Computed values

1. triclinic C₁₄H₁₂O₈S₄ in #2, uniaxial [100] strain of +1.2%: r2SCAN meta-GGA computed band gap 0.94 eV